triclinic YScMg3 (space group P-1) was studied in DFT (r2SCAN), where its Mg–Mg nearest-neighbor distance equals 2.92 angstrom, its closest Sc–Mg contact distance equals 2.95 angstrom and its closest Y–Mg contact distance equals 3.19 angstrom.
trigonal Rb2KBi2Cl9 (space group P321) was studied in r2SCAN+rVV10, where its closest Bi–Cl contact distance equals 2.58 angstrom, its closest K–Cl contact distance equals 3.11 angstrom and its closest Rb–Cl contact distance equals 3.43 angstrom.
La4GeBi (space group P21/m) was studied in DFT (r2SCAN), where its closest La–Ge contact distance equals 3.06 angstrom and its closest La–Bi contact distance equals 3.37 angstrom.
Within r2SCAN+rVV10, orthorhombic Rb4ClF3 (space group Cmmm) is found to have a closest Rb–F contact distance of 2.76 angstrom and a closest Rb–Cl contact distance of 3.09 angstrom.
tetragonal Ba2AgIn (space group P4/mmm) was studied in DFT (r2SCAN), where its closest Ba–Ag contact distance equals 3.57 angstrom and its closest Ba–In contact distance equals 3.67 angstrom.
tetragonal La2Au4AlGe3 (space group P-4m2) was studied in DFT (r2SCAN), where its closest Au–Ge contact distance equals 2.54 angstrom, its closest Au–Al contact distance equals 2.60 angstrom and its closest La–Ge contact distance equals 3.32 angstrom.
Within DFT (r2SCAN), hexagonal ScAlCO (space group P63mc) is found to have a closest Al–O contact distance of 1.80 angstrom, a closest Al–C contact distance of 2.04 angstrom and a closest Sc–O contact distance of 2.17 angstrom.
Within DFT (r2SCAN), rhombohedral Ta2RhC (space group R-3m) is found to have a closest Ta–C contact distance of 2.17 angstrom and a closest Ta–Rh contact distance of 2.77 angstrom.
Within DFT (r2SCAN), tetragonal LaMg4In2 (space group P42/mnm) is found to have a closest Mg–In contact distance of 2.89 angstrom and a closest La–In contact distance of 3.48 angstrom.
hexagonal Sr3Ca3As4P2 (space group P-62m) was studied in r2SCAN+rVV10, where its P–P nearest-neighbor distance equals 2.33 angstrom, its As–As nearest-neighbor distance equals 2.48 angstrom, its closest Ca–As contact distance equals 3.03 angstrom and its closest Sr–P contact distance equals 3.04 angstrom.
Within DFT (r2SCAN), Pd4Cu3As2 (space group P-3m1) is found to have a Cu–Cu nearest-neighbor distance of 2.45 angstrom, a closest Cu–As contact distance of 2.50 angstrom, a closest Pd–As contact distance of 2.53 angstrom and a closest Pd–Cu contact distance of 2.66 angstrom.
Ca3Sn2O7 (space group Cmcm) was studied in DFT (r2SCAN), where its closest Sn–O contact distance equals 2.04 angstrom and its closest Ca–O contact distance equals 2.22 angstrom.
tetragonal ScNi5Sb (space group P4/mmm) was studied in DFT (r2SCAN), where its closest Ni–Sb contact distance equals 2.52 angstrom, its Ni–Ni nearest-neighbor distance equals 2.59 angstrom and its closest Sc–Ni contact distance equals 2.59 angstrom.
Within r2SCAN+rVV10, triclinic C6H13N3O2S (space group P-1) is found to have a closest H–N contact distance of 1.02 angstrom, a closest C–H contact distance of 1.09 angstrom, a closest C–O contact distance of 1.23 angstrom, a closest C–N contact distance of 1.32 angstrom and a closest O–S contact distance of 1.51 angstrom.
monoclinic Rb2CaSn2Se4 (space group C2/m) was studied in r2SCAN+rVV10, where its closest Sn–Se contact distance equals 2.62 angstrom, its closest Ca–Se contact distance equals 2.94 angstrom and its closest Rb–Se contact distance equals 3.34 angstrom.
tetragonal Cu6MnWSe8 (space group P-4m2) was studied in DFT (r2SCAN), where its closest W–Se contact distance equals 2.40 angstrom, its closest Cu–Se contact distance equals 2.41 angstrom and its closest Mn–Se contact distance equals 2.42 angstrom.
hexagonal Hf2InN (space group P63/mmc) was studied in DFT (r2SCAN), where its closest Hf–N contact distance equals 2.25 angstrom and its closest Hf–In contact distance equals 3.08 angstrom.
trigonal Y3Ga5SnO14 (space group P321) was studied in DFT (r2SCAN), where its closest Ga–O contact distance equals 1.81 angstrom, its closest Sn–O contact distance equals 2.06 angstrom and its closest Y–O contact distance equals 2.25 angstrom.
Within DFT (r2SCAN), orthorhombic Sr4NiGa3 (space group Pmm2) is found to have a closest Ni–Ga contact distance of 2.39 angstrom, a Ga–Ga nearest-neighbor distance of 2.59 angstrom, a closest Sr–Ni contact distance of 3.12 angstrom and a closest Sr–Ga contact distance of 3.21 angstrom.
monoclinic Mg3PdBi (space group P21/m) was studied in DFT (r2SCAN), where its closest Mg–Pd contact distance equals 2.65 angstrom and its closest Mg–Bi contact distance equals 2.92 angstrom.
Within DFT (r2SCAN), rhombohedral TaNb6Co6 (space group R-3m) is found to have a Co–Co nearest-neighbor distance of 2.42 angstrom, a closest Ta–Co contact distance of 2.51 angstrom, a Nb–Nb nearest-neighbor distance of 2.58 angstrom and a closest Nb–Co contact distance of 2.68 angstrom.
monoclinic SrMg3Si2 (space group C2/m) was studied in DFT (r2SCAN), where its closest Mg–Si contact distance equals 2.63 angstrom and its closest Sr–Si contact distance equals 3.33 angstrom.
Within DFT (r2SCAN), trigonal TmYO2(CN2) (space group P3m1) is found to have a closest C–N contact distance of 1.22 angstrom, a closest Tm–O contact distance of 2.19 angstrom and a closest Y–O contact distance of 2.21 angstrom.
Within DFT (r2SCAN), CuTi4N2S (space group P-6m2) is found to have a closest Ti–N contact distance of 2.08 angstrom, a closest Ti–S contact distance of 2.46 angstrom and a closest Cu–Ti contact distance of 2.69 angstrom.
KLi4Ag3F12 (space group Im-3) was studied in DFT (r2SCAN), where its closest Li–F contact distance equals 2.02 angstrom, its closest Ag–F contact distance equals 2.04 angstrom and its closest K–F contact distance equals 2.75 angstrom.
Within DFT (r2SCAN), hexagonal Hf3Zr3NiBi2 (space group P-62m) is found to have a closest Hf–Ni contact distance of 2.59 angstrom and a closest Zr–Bi contact distance of 3.03 angstrom.
monoclinic Ca3Pt2Zn4 (space group C2/m) was studied in DFT (r2SCAN), where its closest Pt–Zn contact distance equals 2.52 angstrom, its closest Ca–Zn contact distance equals 3.05 angstrom and its closest Ca–Pt contact distance equals 3.06 angstrom.
Within r2SCAN+rVV10, As2Te (space group P-3m1) is found to have an As–As nearest-neighbor distance of 2.58 angstrom and a closest As–Te contact distance of 2.79 angstrom.
Ti5FeRu4 (space group P4/mmm) was studied in DFT (r2SCAN), where its closest Ti–Fe contact distance equals 2.60 angstrom and its closest Ti–Ru contact distance equals 2.64 angstrom.
orthorhombic ScZr3Ir2 (space group Pmc21) was studied in DFT (r2SCAN), where its closest Zr–Ir contact distance equals 2.64 angstrom and its closest Sc–Ir contact distance equals 2.65 angstrom.
Within DFT (r2SCAN), SrPdPtAl2 (space group P4/nmm) is found to have a closest Pd–Al contact distance of 2.52 angstrom, a closest Pt–Al contact distance of 2.54 angstrom and a closest Sr–Pd contact distance of 3.32 angstrom.
Fe5Al6 (space group Immm) was studied in DFT (r2SCAN), where its closest Fe–Al contact distance equals 2.46 angstrom.